According to LDA, Tl2ClBr (P4mm) has a volume of the conventional unit cell of 317.6 Å³, a number of formula units Z of 3 and a volume per atom of 26.47 Å³.

According to PBE+D3(BJ), ScB5N6 (#155) has a volume of the conventional unit cell (hexagonal axes) of 338.6 Å³ and a number of atoms in the cell of 36.

According to rigid-ion Morse (force field), AlSc3O6 (#146) has a volume of the conventional unit cell (hexagonal axes, 30 atoms) of 326.9 Å³.

According to PBE, K4CdAs2 (#166) has a volume of the conventional unit cell (hexagonal axes, Z = 3) of 830.1 Å³ and a volume per atom of 39.53 Å³.

According to PET-OMAD-S (machine-learned potential), Sr5As3H (#193) has a volume of the conventional unit cell (18 atoms) of 477.1 Å³.

According to PBE, CaZnPI (#160) (remark: doubtful) has a volume of the conventional unit cell (hexagonal axes, 12 atoms) of 341.4 Å³ and a volume per atom of 28.45 Å³.

According to r²SCAN, YAgSe2 (P212121) has a volume of the conventional unit cell (Z = 4) of 399.0 Å³ and a volume per atom of 24.94 Å³.

At the r²SCAN level, PrAcI6 (#174) shows a volume of the conventional unit cell of 333.5 Å³ and a number of formula units Z of 1.

At the r²SCAN level, NaZnN (I4/mmm) shows a volume of the conventional unit cell (Z = 8) of 408.0 Å³.

According to r²SCAN, HfSi2N4 (#15) has a volume of the conventional unit cell of 946.7 Å³ and a number of formula units Z of 12.

According to PBEsol, Y2CN2O2 (#164) has a volume of the conventional unit cell (7 atoms) of 95.64 Å³.

According to HSE06, Y2CSe (R3m) has a volume of the conventional unit cell (hexagonal axes, Z = 3) of 240.9 Å³ and a volume per atom of 20.07 Å³.

According to PBEsol, In2BSb3 (#164) has a volume of the conventional unit cell (6 atoms) of 139.8 Å³ and a volume per atom of 23.30 Å³.

According to PBEsol, Sc8MnFeCu6 (Fmmm) has a volume of the conventional unit cell (64 atoms) of 1031 Å³ and a volume per atom of 16.10 Å³.

According to MACE-MPA-0 (machine-learned potential), CrTiZrN3 (#44) has a volume of the conventional unit cell (12 atoms) of 122.3 Å³ and a volume per atom of 10.19 Å³.

According to HISS, BaCa2Bi2 (#164) has a volume of the conventional unit cell (5 atoms) of 204.1 Å³.

At the r²SCAN level, Zr2TcRu (#225) shows a volume of the conventional unit cell of 278.6 Å³ and a number of formula units Z of 4.

At the PET-OMAD-S+D3(BJ) (machine-learned potential) level, B4Al4P6SbAs (#44) shows a volume of the conventional unit cell (Z = 2) of 521.2 Å³.

According to AM05, Zn5S3Se2 (#119) has a volume of the conventional unit cell of 412.3 Å³ and a number of formula units Z of 2.

At the PBEsol level, LaY (P-6m2) shows a volume of the conventional unit cell (Z = 1) of 65.58 Å³.

According to r²SCAN, NaMoF4 (#109) has a volume of the conventional unit cell of 331.0 Å³ and a number of atoms in the cell of 24.

According to OFR2, Nb6PtSn (#200) has a volume of the conventional unit cell of 140.8 Å³ and a number of atoms in the cell of 8.

According to rev-vdW-DF2, CdI2-type germanium diiodide (#164) has a volume of the conventional unit cell of 107.6 Å³ and a number of formula units Z of 1.

According to EAM (force field), ZrPd2Cu (#139) (remark: doubtful: it relaxed to a cell whose proportions differ from the given one's by over 8%) has a volume of the conventional unit cell (Z = 2) of 128.5 Å³ and a volume per atom of 16.06 Å³.